First-principles data

GGA-PBE run on Ag₂O (disilver oxide) [R3̄m, rhombohedral] finished: E_form = 0.1 eV per atom; vs experiment: Ag2O (Pn-3m): formation enthalpy = -31.05 kJ/mol (298.15 K)